Simulation summary

tetragonal Hf$_{5}$CrSb$_{9}$ (P4/n)
functional: GGA-PBE
largest local spin magnetic moment μ$_{spin}$: 3.180 μ_B

TiBiSc2O6 (R32)
functional: GGA-PBE
largest local spin magnetic moment μ$_{spin}$: 0.365 μ_B

hexagonal CeCuSn (P6$_{3}$/mmc)
functional: GGA-PBE
largest local spin magnetic moment μ$_{spin}$: 0.766 μ_B

orthorhombic FeNiH$_{4}$ (Cmmm)
functional: HSEsol
largest local spin magnetic moment μ$_{spin}$: 2.508 μ_B

cubic KVF$_{3}$ (Pm-3m), on the lattice of KMgF3
functional: r²SCAN
largest local spin magnetic moment μ$_{spin}$: 2.684 μ_B

MnS$_{2}$, two-dimensional crystal, two layers, parallel, S over S
functional: r²SCAN
largest local spin magnetic moment μ$_{spin}$: 2.926 μ_B

orthorhombic Ti$_{2}$TaNbO$_{8}$ (Immm)
functional: RPBE
largest local spin magnetic moment μ$_{spin}$: 0.541 μ_B

orthorhombic LiFeVO$_{4}$ (Cmcm)
functional: r²SCAN
largest local spin magnetic moment μ$_{spin}$: 3.400 μ_B

monoclinic MgFe$_{4}$Ag$_{3}$O$_{8}$ (C2/m)
functional: r²SCAN
largest local spin magnetic moment μ$_{spin}$: 4.060 μ_B